DFT results

Q: What does r2SCAN linear response, Monte Carlo give for VMn2B4 [Immm] (transition: Curie)?
A: The T<sub>C</sub> (linear response) is 998 K.

Task: estimate the r2SCAN linear response, Monte Carlo result for MnNi<sub>7</sub> intermetallic [Fm-3m, no. 225] (transition: Curie).
Answer: T<sub>C</sub> (linear response) 987 K